Computed values

Calculations on TiN (titanium nitride) with DFT-r2SCAN yield a volume of the unit cell (Z = 4) of 75.76 Å³.